{"formula": "DySe₂Tl", "sg": "R-3m, No. 166", "case": "Mn_Dy", "xc": "r²SCAN+rVV10 with HSE06 band edges", "remark": "further charges may be stable", "unpaired electrons outside 4f shells (charge -1)": 5}